DFT results

With r2SCAN, we obtain for intermetallic Fe2AlSn (space group Fm-3m) a unit-cell volume (16 atoms) of 225.6 Å³.

With PBEsol, we obtain for the potassium mercury oxide K2HgO2 (space group I4/mmm) a unit cell volume (Z = 2) of 211.3 Å³.

With r2SCAN+U+rVV10, we obtain for perovskite CaCrO3 a cell volume V (Z = 4) of 208.0 Å³ and a volume per atom of 10.40 Å³.

Calculations on the hafnium zirconium sulfide HfZrS4 (space group P-3m1) with r2SCAN+D3(BJ) yield a unit cell volume of 135.4 Å³, a number of formula units Z of 1 and a volume per atom of 22.56 Å³.